Formula	Symmetry	Theory	Remark	Result
ordered MgSe<sub>0.5</sub>Te<sub>0.5</sub>	#166	DFT-PBEsol	-	unit-cell volume (hexagonal axes, 12 atoms) 275.4 Å³
Hf<sub>2</sub>As	#129	SevenNet-0 (machine-learned potential)	-	unit-cell volume 115.7 Å³; number of formula units Z 2; volume per atom 19.28 Å³
ZnCo<sub>2</sub>Ge	#225	DFT-PBE	-	volume of the unit cell (16 atoms) 189.6 Å³; volume per atom 11.85 Å³
BaMgMo<sub>6</sub>S<sub>8</sub>	#1	r2SCAN+rVV10	-	volume of the unit cell (Z = 1) 308.3 Å³
Sn<sub>2</sub>GeSiO<sub>8</sub>	#44	DFT-PBEsol	-	unit cell volume 249.8 Å³; number of formula units Z 2; volume per atom 10.41 Å³
Zn3WN4	Pmn21	PET-OMat-S (machine-learned potential)	-	conventional cell volume 201.7 Å³; number of formula units Z 2
Au2InSnSb2	R3m	PET-OMAD-S (machine-learned potential)	doubtful: it relaxed to a cell whose proportions differ from the given one's by over 8%	volume of the conventional unit cell (hexagonal axes) 450.7 Å³; number of formula units Z 3; volume per atom 25.04 Å³
CsCd<sub>4</sub>Bi<sub>3</sub>	#123	DFT-r2SCAN	-	unit cell volume (8 atoms) 274.5 Å³; volume per atom 34.31 Å³